Q: What does HSE06+D3 give for trigonal HfGeBr₆ (P312)?
A: The total magnetic moment per formula unit is 0.00 μB.

Task: estimate the r²SCAN result for cubic BiPtTi₆ (Pm3̄).
Answer: magnetic moment 0.00 μB/formula unit

Task: estimate the HSEsol result for cubic CoS₂ (cobalt disulfide) (Pa3̄).
Answer: total spin moment per formula unit 0.99 μB

Task: estimate the PBEsol result for tetragonal CrPO₅ (P4/n).
Answer: magnetic moment 1.00 μB/formula unit

Task: estimate the PBEsol result for orthorhombic Mn₃ScHf₂Ge₃ (Amm2) (remark: another spin order may be lower).
Answer: net magnetic moment 6.05 μB/formula unit

Q: What does r²SCAN give for orthorhombic Al₂YErO₆ (Pmc2₁) (remark: 4f moments left out)?
A: The magnetic moment is 0.00 μB/formula unit.

Task: estimate the r²SCAN result for CaNiSi (P4/nmm).
Answer: magnetic moment 0.00 μB per formula unit

Q: What does revPBE+D3 give for Heusler MnFe₂Si (remark: in its own antiferromagnetic order)?
A: The net magnetic moment per formula unit is 0.00 μB.